crystal	space group	system	functional	remark	result	experimental value
Ga₂SiS	I4̄2d	-	DFT (r2SCAN)	-	lattice thermal conductivity along the most conductive direction at 300 K (BTE, r2SCAN) 13.38 W/(m·K)	-
Cs8Ta6O19	I4/m	-	DFT (r2SCAN)	-	magnetic moment per atom 0.00 Bohr magnetons per atom	-
In₁₂Ir₆Ba	R3̄m	-	DFT (r2SCAN)	-	PDOS(E_F) of barium 5d orbitals per eV per atom of Ba 0.30; PDOS(E_F) of iridium 5d orbitals per eV per atom of Ir 0.36; PDOS(E_F) of indium 5s orbitals per eV per atom of In 0.047; PDOS(E_F) of indium 5p orbitals per eV per atom of In 0.25	-
Mg2Cu	Fddd	-	DFT (r2SCAN)	-	max. phonon frequency 282 cm^-1; first moment of the normalized phonon density of states 184 cm^-1; Debye temperature from the first moment of the phonon density of states 353 K; largest phonon band gap 0 cm^-1; zero-point energy (ZPE) 34.2 meV/atom; c_V(298 K) 0.621 J/g·K	-
lead cobalt tungstate	C2/m	chromium-for-cobalt substitution (CrCo), 1 in every 4 substituted	DFT-PBEsol	not the ground state	density of states within about 0.4 eV of the Fermi energy 0.241 states/eV per atom; spin polarization near the Fermi level -93.31 %; net spin magnetisation per cell 11 μ_B; maximum local spin moment 2.469 μ_B	-
Ga₂Au₄CuSr	R3̄m	-	DFT (r2SCAN)	-	Cu NQCC (absolute value) 4.90 MHz; max. NQR freq. (Cu) 2.45 MHz; V_zz at the Ga nucleus 4.68 ×10²¹ V/m²; η_Q(Ga) 0.00; Ga NQCC (absolute value) 19.3 MHz; max. NQR freq. (Ga) 9.67 MHz	-
HgGdCsSe₃	Cmcm	-	r2SCAN+rVV10	-	bulk modulus B 28 GPa	-
BiNOF₆	P1̄	-	hybrid DFT (HSE06)	-	theoretical direct gap E_g^dir 4.94 eV	-
C₉H₇FeO₄	P1̄	-	r2SCAN+rVV10	-	C44 8.3 GPa; C55 6.8 GPa; C66 10.0 GPa; C14 -3.6 GPa; C15 1.0 GPa; C16 -1.1 GPa	-
ErPdSb	F-43m	-	optB86b-vdW	-	G_iso 46.9 GPa; isotropic modulus of elasticity E 122 GPa; polycrystalline Poisson's ratio ν 0.295; stiffness matrix element C11 154 GPa; stiffness matrix element C12 70.8 GPa; stiffness matrix element C13 70.8 GPa	Young's modulus 123 GPa (half-Heusler, polycrystal, spark plasma sintered, PEM)
K3SeO4H	P-43m	-	HSE06+BSE	-	exciton binding energy (lowest direct state) 1.654 eV; photon energy of the first optically allowed exciton resonance 3.427 eV; real part of the complex refractive index at 589 nm with excitonic effects 1.728	-
PtGdAs	P6₃/mmc	-	DFT (r2SCAN)	-	logarithmic volume derivative of the magnetic moment 0.09; K 111 GPa	-
HgSrO₂	R3̄m	-	DFT (r2SCAN)	-	E_f -1.85 eV atom⁻¹	-
Ag4ZnAl7	P-3m1	-	DFT (r2SCAN)	-	unscreened Drude plasma energy 6.44 eV; minimum unscreened plasma energy over polarizations 4.59 eV; lowest plasmon energy ħω_pl 12.97 eV; plasmonic quality factor −ε_1/ε_2 at 633 nm 1.0; solar energy absorption of an opaque layer 20 %; T_lum (film thickness 10 nm) 15 %	-
Ba5In	P4/mmm	+2.4% biaxial strain in the (100) plane	HSE12	-	mean atomic volume 61.1 A^3/atom	-
GaMg₂NaS₄	I4̄2m	-	DFT (r2SCAN)	-	in-plane (ab) hole effective mass 2.6 mₑ; effective hole mass along the crystallographic c axis 2.5 mₑ	-
Cd₂HgCaSe₄	I4̄2m	temperature: 300	DFT-PBEsol	-	lattice thermal conductivity κ_l parallel to c at T = 300 K from Boltzmann transport calculations with the PBEsol functional 0.75 W/(m·K)	-
Au₅Sc₄Sr	P4/mmm	-	DFT (r2SCAN)	-	V_zz at the Sr nucleus -8.43 ×10²¹ V/m²; η_Q(Sr) 0.00; Sr NQCC (absolute value) 62.2 MHz; max. NQR freq. (Sr) 10.4 MHz	-
RuMnGe	P6̄2m	-	DFT (r2SCAN)	-	interband imaginary permittivity ε″ at 3 eV 20; interband imaginary permittivity ε″ at 5 eV 9.2	-
diamond cubic elemental silicon	-	iron–zinc complex (Feᵢ–Zn_{Si})	hybrid DFT (HSE06)	shallow levels aren't counted	maximum stable defect charge q 0 e; minimum stable charge -1 e	-
InY₂C	R3̄m	-	DFT (r2SCAN)	-	ω_p 3.35 eV; root-mean-square Fermi velocity 4.15 ×10⁵ m/s; ρ_0λ product 22.2 ×10⁻¹⁶ Ω m²; minimum plasma energy ħω_p 2.04 eV; largest principal value of ω_p 3.84 eV; ρλ product along the best axis 18.4 ×10⁻¹⁶ Ω m²	-
CoZnSr₂O₂S₂	P3m1	-	r2SCAN shifted to the HSE06 gap	-	n_o(589 nm) 2.13; refractive index along the c axis at 589 nm 1.98	-
USc₃Na₄S₈	R3̄m	-	DFT (r2SCAN)	-	magnetic moment per atom 0.19 Bohr magnetons per atom	-
Ga₃FeV₁₂	Pmmm	-	r2SCAN+DMFT at 600 K with a fixed double counting	-	smaller of the magnetic-ion shares of the valence and conduction band edge states in DMFT, taken as 0 when no gap exists or a wide band sets it 0.00 %; DMFT average long-lived local moment per Fe atom 0.11 μ_B	-
SnRbSbTe₃	P2₁/m	-	r2SCAN+rVV10	-	E_hull 12 meV/atom; E_coh per atom 2.93 eV atom⁻¹; crystal density 5.18 g/cm3; formation energy E_f calculated with spin–orbit coupling (SOC) -0.488 eV atom⁻¹	-
Sn₂InFe₃	P6/mmm	pressure: 4 GPa	PBEsol+DMFT	-	largest persistent d-electron local moment in the paramagnet 1.452 μ_B; maximum short-time (τ = 0) d-shell moment 2.116 μ_B; quasiparticle mass enhancement 3.706	-
TaMo2N	Cmmm	-	SevenNet-l3i5 (machine-learned potential)	-	wavenumber of the lowest-lying optical phonon at the Brillouin zone centre (negative if imaginary) 41.92 cm^-1	-
NiZn2Ga	P63/mmc	-	DFT (r2SCAN)	-	resistivity–mean free path product along the worst axis 19.0 ×10⁻¹⁶ Ω m²	-
glassy SiTe (atomic ratio Si:Te = 34:66)	-	-	r2SCAN+rVV10	a learned potential made the glass	average Born dynamical charge of silicon 1.65 e; average Born dynamical charge of tellurium -0.85 e	-
Sn₂B₂O₅	P1	electrons	r2SCAN+SOC	-	Seebeck coefficient at 900 K and a carrier concentration of 1e+18 cm⁻³ -686 μV K⁻¹; Seebeck coefficient at 900 K and a carrier concentration of 1e+19 cm⁻³ -488 μV K⁻¹; Seebeck coefficient at 900 K and a carrier concentration of 1e+20 cm⁻³ -292 μV K⁻¹; Seebeck coefficient at 900 K and a carrier concentration of 1e+21 cm⁻³ -106 μV K⁻¹	-
Al₃Ga₃As₂Sb₄	P3m1	-	DFT-PBEsol	-	theoretical band gap 0.00 eV	-
BaSrScAsO6	F-43m	-	r2SCAN+D3(BJ)-ATM	doubtful	harmonic average of the effective mass of holes over crystal directions 1.243 mₑ	-